Calculated properties

PBE+D3(BJ) run on NbWS3Se (P3m1) finished: unit cell volume (Z = 1) = 111.7 Å³, volume per atom = 18.61 Å³